compound, symmetry, case, theory, remark, result
InAl₇N₈, "Cm, #8", "Va_N, site 4b at 0.03 0.27 0.19", HSE, further charges may be stable, (3+/2+) triple donor level above the valence band 0.21 eV; (3+/2+) triple donor level below the conduction band 4.34 eV; (2+/+) double donor level above the valence band 0.40 eV; (2+/+) double donor level below the conduction band 4.15 eV; (+/0) donor level above the valence band 3.78 eV; (+/0) donor level below the conduction band 0.77 eV
Ti₂Ir₅Ge, "Pbam, #55", -, r²SCAN, -, bare Drude plasma energy 2.46 eV; lowest unscreened intraband plasma energy over electric-field directions 2.09 eV; solar absorptivity of the opaque material 43 %; fraction of daylight transmitted by a 10-nm-thick film 11 %; width of the photon-energy range with hyperbolic dispersion 0.00 eV; average interband ε₂ between 800 and 2500 nm 27
HfSiO₄, "I4₁/amd, #141", Asᵢ, HSE, -, (0/-) acceptor level above the valence band 4.23 eV; (0/-) acceptor level below the conduction band 3.00 eV; (-/3-) transition level above the valence band 5.02 eV; (-/3-) transition level below the conduction band 2.21 eV
Ta₃NbMoS₁₀, "R3m, #160", -, r2SCAN+rVV10, -, formation energy -1.2 eV/atom
Tm₃InN, "Pm3̄m, #221", -, r²SCAN, -, Re εr at 633 nm wavelength 8.8; imaginary part of the dielectric function at 633 nm 25
ZrTi₆Sb₆, "P6/mmm, #191", -, r²SCAN, -, maximum ρλ over the transport axes 26.3 ×10⁻¹⁶ Ω m²
Rb2MnSnTe4, Fddd, -, r2SCAN+rVV10, -, 4p orbital population per Rb atom (occupied states) 6.0; band center ε_4p − E_VBM of occupied Rb states -11.27 eV; 3d orbital population per Mn atom (occupied states) 5.4; band center ε_3d − E_VBM of occupied Mn states -2.90 eV; 5s orbital population per Sn atom (occupied states) 1.4; band center ε_5s − E_VBM of occupied Sn states -7.85 eV
NbMn2Pt, P4/mmm, -, r²SCAN, -, bare Drude plasma energy 3.90 eV; lowest unscreened intraband plasma energy over electric-field directions 3.60 eV; lowest plasmon frequency 13.22 eV; solar absorptivity of the opaque material 42 %; fraction of daylight transmitted by a 10-nm-thick film 15 %; width of the photon-energy range with hyperbolic dispersion 0.00 eV
Ba₂Lu₂O₅, "Ima2, #46", -, r²SCAN, -, average on-site force constant of Ba 105 N/m; average on-site force constant of Lu 292 N/m; average on-site force constant of O 139 N/m
NiIr7, Fm-3m, -, GGA-PBEsol, -, current-weighted MFP at room temperature 6.0 nm; current polarization (j_maj − j_min)/(j_maj + j_min) -1 %
ZnS, "P3m1, #156", -1% biaxial strain in the (11-20) plane, r²SCAN, -, elastic strain energy 1.764 meV/atom; direction-averaged in-plane stress σip (positive for tension) -1.451 GPa
Ca2Pt2Pd2P3, I-4m2, "(100) surface, 4.1 Å film", PET-MAD-S 1.6 (machine-learned potential), -, E_surf 1.3 J/m²
Hf2Cr3Si, P63/mmc, -, r²SCAN, "The state that began with all its spins parallel has lost its moments, and lies 20 meV per spin above this order in r2SCAN, which is far less than parallel spins do in the model. So its spins don't follow the model, and none of these values can be relied on", ΘCW -952 K
Sr₃Ca₄Ag₄, "Immm, #71", -, r²SCAN, -, imaginary part of the interband dielectric function at 0.5 eV 61; imaginary part of the interband dielectric function at 0.75 eV 43; imaginary part of the interband dielectric function at 1 eV 30; imaginary part of the interband dielectric function at 1.25 eV 23; imaginary part of the interband dielectric function at 1.5 eV 14; imaginary part of the interband dielectric function at 2 eV 5.3
Tm2CuB4O10, P21/c, -, r²SCAN, -, K0 210 GPa
Nb₂Ir₂GeSi, "Pm, #6", -, r²SCAN, -, electron DOS effective mass 0.39 m₀; electron effective density of states (Nc) at room temperature 6.1e+18 per cm³; energy separation between the two lowest conduction bands 0.04 eV; hole effective mass mp* 0.74 m₀; hole density-of-states effective mass 1.9 m₀; Nv at room temperature 6.6e+19 per cm³
"Pmmm KAuO2(011) on P42/mnm TiO2(110), fit 3", -, -, r2SCAN+rVV10, -, separation work 0.620 J/m²; minimum interfacial distance 1.93 angstrom; interface dipole Δ -1.11 eV
Ba₃CoRu₂O₉, "Cmcm, #63", -, r2SCAN+U, -, largest sphere-integrated spin magnetic moment 2.62 Bohr magnetons
BaAg₂SnSe₂S₂, "C2, #5", holes, r2SCAN + spin-orbit coupling, "The undoped crystal's own electrons and holes change the coefficient by 10 μV/K or more up to 10¹⁸ per cm³ at 900 K, and the second set's often at heavier doping and lower temperature too. Those values hang on the gap, and on giving electrons and holes the same relaxation time. r2SCAN usually makes a gap too narrow. HSE06 gives these bands a gap of 1.14 eV", Seebeck coefficient S at T = 900 K and doping concentration 1e+18 cm⁻³ 256 uV/K; Seebeck coefficient S at T = 900 K and doping concentration 1e+19 cm⁻³ 338 uV/K; Seebeck coefficient S at T = 900 K and doping concentration 1e+20 cm⁻³ 162 uV/K
"B1 ThSe (100) on a hexagonal WC (101̄0) substrate, lattice match 2", -, -, r2SCAN+rVV10, -, separation work 3.03 J/m²; minimum interfacial distance 2.33 angstrom; contact potential difference Φ(ThSe) − Φ(WC) -2.88 eV
AuSe₂Br₆, "P1̄, #2", -, r2SCAN+rVV10 shifted to the HSE06 gap, -, refractive index for 589 nm light polarised at an angle of 37° to the a-axis 2.10; index of refraction at 53° to the b-axis for a wavelength of 589 nm 2.69; index of refraction at 40° to the b-axis for a wavelength of 589 nm 3.42
SrHfO₃, "P4/mbm, #127", holes, r2SCAN + spin-orbit coupling, -, Seebeck coefficient S at T = 600 K and doping concentration 1e+18 cm⁻³ 782 uV/K; Seebeck coefficient S at T = 600 K and doping concentration 1e+19 cm⁻³ 584 uV/K; Seebeck coefficient S at T = 600 K and doping concentration 1e+20 cm⁻³ 387 uV/K; Seebeck coefficient S at T = 600 K and doping concentration 1e+21 cm⁻³ 206 uV/K
CoAuTe4, C2/m, -, r2SCAN+rVV10, -, density of states at the Fermi level with spin-orbit coupling 0.37 per eV per atom
tetragonal Ba₂CaWO₆ (001) on a tetragonal Ba₂ZnN₂ (001) substrate, -, -, r2SCAN+rVV10, -, separation work 2.63 J/m²; minimum interfacial distance 1.97 angstrom; interface dipole Δ 2.71 eV
Ca₆PtO₈, "Fm3̄m, #225", at 300 K, r²SCAN, -, wavenumber below which vibrational modes carry 50% of the heat current 71 1/cm; wavenumber below which vibrational modes carry 90% of the heat current 235 1/cm
CaB₂SiO₆, "R3̄, #148", -, vdW-DF2, doubtful: it includes the strain energy of another functional's geometry, formation energy -2.9 eV/atom
Ag4CuGaAs, P4/mmm, -, SevenNet-0 (machine-learned potential), doubtful: it relaxed to a cell whose proportions differ from the given one's by over 8%; without LO-TO splitting, highest phonon wavenumber at q = 0 (without LO–TO splitting) 158 1/cm
Ta₅Ge, "Cmmm, #65", -, r²SCAN, -, unscreened plasma frequency 3.50 eV; root-mean-square Fermi velocity 3.78 ×10⁵ m/s; interconnect figure of merit ρλ 16.4 ×10⁻¹⁶ Ω m²; lowest plasma frequency ωp 2.95 eV; max. plasma freq. 4.17 eV; best-axis ρλ 11.9 ×10⁻¹⁶ Ω m²
Hf2BTe, R-3m, -, PET-OMat-S (machine-learned potential), -, Voigt–Reuss–Hill shear modulus 80.86 GPa; Hill-averaged Young's modulus 198.5 GPa; C11 225.2 GPa; C12 64.92 GPa; C13 69.01 GPa; C33 235.4 GPa
Cs₂KCu₂F₇, "I4/mmm, #139", -, HSE, -, computed electronic band gap 2.9 eV
W₂MoSe₂S₄ (0001), "P6̄m2, #187", "S-terminated, with W, S and Se beneath, from the bulk band edges", r2SCAN+rVV10, -, surface EA 4.2 eV
CrP4, C2/c, "(13-1) surface, ending in P over 2 P, from the bulk band edges", r²SCAN, -, surface IP 4.8 eV